{"formula": "α-Al₂O₃", "case": "C-on-Al substitution", "xc": "HSE06", "emission width at 300 K (hole capture at charge 0) [eV]": 1.09}